Calculated properties

MACE-MPA-0 (machine-learned potential) predicts that PdSn2 (Fm-3m) has a unit cell volume (12 atoms) of 285.3 Å³.
PBEsol gives ScHfBi (P4/nmm) a unit-cell volume of 140.1 Å³, a number of atoms in the cell of 6 and a volume per atom of 23.35 Å³.
r2SCAN+U predicts that ZnV13O18 (P1) has a unit cell volume of 348.2 Å³ and a number of atoms in the cell of 32.
LAK predicts that Mo2CoPt (I4/mmm) has a cell volume (8 atoms) of 116.0 Å³.